We ran PET-MAD, anharmonic (SCPH), on a structure that the potential relaxed and DFT didn't on TlAgSb2Te4 in R3m (temperature: 600) and found that its vibrational free energy at 600 K by SCPH in a learned potential is -278.7 meV per atom, its vibrational entropy at 600 K by SCPH in a learned potential is 556.8 J/(mol K) and its anharmonicity σ, without zero-point motion, at 600 K by SCPH in a learned potential is 0.50.